DFT results

Formula, Symmetry, Method, Remark, Formation enthalpy [eV atom⁻¹], lab value
SrCeP2O8, C2/m, r²SCAN, -, -3.0, -
orthorhombic CrAg2O4, -, HSE06+D3, D3 may have made this false, -0.9, formation enthalpy = -731.74 kJ/mol (298 K)